With DFT-PBEsol, we obtain for CuBiO2 (space group P4mm) a unit-cell volume of 55.91 Å³ and a number of atoms in the cell of 4.